Simulation summary

Calculations on C₂₂H₃₂S₄ (#2) with r2SCAN+rVV10 yield a C–H nearest-neighbor distance of 1.09 angstrom, a NN C–C separation of 1.34 angstrom and a C–S nearest-neighbor distance of 1.74 angstrom.